First-principles data

Q: What does HSE06 + SOC give for the Al$_{x}$Ga$_{1-x}$N (x = 0.0625)–In$_{x}$Ga$_{1-x}$N (x = 0.25) heterointerface, (0001) orientation, at the in-plane lattice constant of ZnO?
A: The conduction band step from Al$_{0.0625}$Ga$_{0.9375}$N to In$_{0.25}$Ga$_{0.75}$N is -0.638 eV, the calculated energy gap of Al$_{0.0625}$Ga$_{0.9375}$N is 3.141 eV and the calculated energy gap of In$_{0.25}$Ga$_{0.75}$N is 2.291 eV.